DFT results

Cu₃SeS₂ [Imm2, no. 44] (start: r²SCAN) was studied in G0W0 from r²SCAN, where its lifetime of holes at 2 eV by G0W0 equals 2.2 fs, its inelastic mean free path of holes at 2 eV by G0W0 equals 0.5 nm and its inelastic mean free path of electrons at 5 eV by G0W0 equals 4.5 nm.